Within r2SCAN meta-GGA, Y₂TiNbGe₂ (space group P-4m2) is found to have a net magnetic moment of 0.00 μB per atom.

Ca2NiCoN2 (space group Pmmm) was studied in r2SCAN meta-GGA, where its net magnetic moment equals 0.00 μB per atom.

CaLaGa₃S₇ (space group P2₁) was studied in r²SCAN+rVV10, where its net magnetic moment equals 0.00 μB per atom.

Within r2SCAN meta-GGA, DyRuSiB (space group P212121) (remark: 4f moments left out) is found to have a net magnetic moment of 0.00 μB per atom.